Calculated properties

## La<sub>2</sub>GeTe in R-3m
r2SCAN+rVV10 results
mean Bader charge on lanthanum atoms: 1.58 e
mean Bader charge on germanium atoms: -1.86 e
mean Bader charge on tellurium atoms: -1.30 e

## Ba3Sc2O5S in P4/mmm
r2SCAN meta-GGA results
mean Bader charge on barium atoms: 1.51 e
mean Bader charge on scandium atoms: 2.03 e
mean Bader charge on oxygen atoms: -1.42 e
mean Bader charge on sulfur atoms: -1.47 e

## YNi<sub>2</sub>Al in Pmmn
r2SCAN meta-GGA results
mean Bader charge on yttrium atoms: 1.67 e
mean Bader charge on nickel atoms: -1.56 e
mean Bader charge on aluminum atoms: 1.45 e

## Heusler Pd<sub>2</sub>HfSn
r2SCAN meta-GGA results
mean Bader charge on palladium atoms: -0.95 e
mean Bader charge on hafnium atoms: 1.74 e
mean Bader charge on tin atoms: 0.16 e